First-principles data

Bi₄F₂O₅ [P2₁] was studied in r²SCAN, where its 6s-projected electron count per Bi site in the occupied bands equals 1.7, its occupied Bi 6s band center relative to the valence band maximum equals -8.03 eV, its 6p-projected electron count per Bi site in the occupied bands equals 1.4, its occupied Bi 6p band center relative to the valence band maximum equals -3.20 eV, its 2p-projected electron count per O site in the occupied bands equals 5.0 and its occupied O 2p band center relative to the valence band maximum equals -2.29 eV.

C₈H₇BrO₂Ru [P1̄] was studied in PET-MAD-S 1.6+D3(BJ) (machine-learned potential), where its lowest Γ-point phonon frequency excluding acoustic modes (imaginary reported as negative) equals 37.04 cm-1.

kyawthuite (bismuth antimonate) was studied in r²SCAN, where its O a-axis RMS displacement at 298 K equals 0.077 Å, its rms displacement of O along the b axis at 298 K equals 0.089 Å and its root-mean-square displacement of oxygen along the c axis at 298 K equals 0.081 Å.

Pd₂PtTi [P4/mmm] was studied in HSEsol+SOC, where its lowest Γ-point phonon frequency excluding acoustic modes (imaginary reported as negative) equals 126.4 cm-1.

PtBr [R-3m] was studied in r²SCAN+rVV10 shifted to the HSE06 gap, where its refractive index at 589 nm (E ⊥ c) equals 4.52 and its refractive index along the c axis at 589 nm equals 4.23.

Ba4Pd2Au [I-42d] was studied in r²SCAN, where its L* equals 66, its a* coordinate in CIELAB color space equals 12, its CIELAB b* (+ yellow, − blue) equals -5 and its metric chroma C*ab equals 14.

EuZn2P2 [P-3m1] was studied in PBE0, where its calculated Eg (direct) equals 2.04 eV.

Within r²SCAN+rVV10, AtHfN [Pmmn] is found to have a closest Hf–N contact distance of 2.13 Å and a closest Hf–At contact distance of 3.03 Å.

Co₂Si₇Y₃ [Cmmm] was studied in r²SCAN, where its dip position in the reflection spectrum equals 740 nm and its R at the reflectance dip equals 49 %.

Rh₃Si₇ [Im3̄m] was studied in r²SCAN, where its 4d-projected electron count per Rh site in the occupied bands equals 8.3, its normalized first moment of the occupied Rh 4d projected density of states about EF equals -4.75 eV, its 3p-projected electron count per Si site in the occupied bands equals 2.6 and its normalized first moment of the occupied Si 3p projected density of states about EF equals -4.81 eV.

Within r²SCAN, FN₂Pu₂ [C2/m] is found to have an atomisation energy per atom of 5.54 eV/atom, a density of 11.53 g/cm^3 and an energy of formation including the spin-orbit interaction of -2.183 eV/atom.

B11 AgTi [P4/nmm] was studied in r²SCAN, where its pressure dependence ∂νi/∂P of the highest-frequency vibration equals 3.2 cm-1/GPa, its Grueneisen coefficient of the highest-lying vibrational mode equals 1.20, its smallest Gruneisen parameter of phonon modes at 50 cm-1 and above equals 0.97 and its modulus of volume elasticity equals 114 GPa.

Within r²SCAN, CoNiZr₄ [I422] is found to have a length of lattice vector a of 6.384 Å and a lattice parameter c of 5.370 Å.

Within HSE06 + SOC, p-type conduction in ilmenite-type lithium metaarsenate is found to have a S (600 K, doping 1e+18 cm⁻³) of 878 μV/K, a S (600 K, doping 1e+19 cm⁻³) of 680 μV/K, a S (600 K, doping 1e+20 cm⁻³) of 481 μV/K and a S (600 K, doping 1e+21 cm⁻³) of 284 μV/K.

Within r²SCAN+U shifted to the HSE06 gap, Ba4YU3O12 [C2/m] is found to have a refractive index in the long-wavelength limit of 2.07, an electronic part of the relative permittivity (εel) of 4.28, a refractive index at 589 nm of 2.34, a long-wavelength birefringence of 0.058, a birefringence Δn at 589 nm of 0.396 and an energy at which direct absorption first reaches 1 per micrometre of 2.13 eV.

Within r²SCAN + SOC, p-type conduction in O₁₂Ti₃Y₄ [P1̄] is found to have a peak relaxation-time-normalized power factor at 300 K of 5.6 ×10¹⁰ W/(m K² s), a peak relaxation-time-normalized power factor at 600 K of 7.2 ×10¹⁰ W/(m K² s) and a peak relaxation-time-normalized power factor at 900 K of 7.0 ×10¹⁰ W/(m K² s).